When BaGeZn (#194) is calculated with r2SCAN, the cell volume is 165.8 Å³ and the number of formula units Z is 2.
When Co3GePdSi3 (#146) is calculated with PBE, the unit-cell volume (hexagonal axes) is 291.3 Å³, the number of formula units Z is 3 and the volume per atom is 12.14 Å³.
We ran PBEsol on Ba2Au2STeF2 (P4mm) and found that its unit cell volume (Z = 1) is 175.7 Å³ and its volume per atom is 21.96 Å³.
We ran PBEsol on Cu2InMgZr8 (#139) and found that its conventional cell volume is 486.2 Å³, its number of atoms in the cell is 24 and its volume per atom is 20.26 Å³.